* Y-Ru-Co compound Y2RuCo (Fm-3m), (110) facet, 9.4 Å film: PBEsol+DMFT Sommerfeld coefficient γ 24.152 mJ/(mol K²)
* palladium phosphide Pd2P (Fm-3m): PBEsol+DMFT Sommerfeld coefficient γ 4.413 mJ/(mol K²)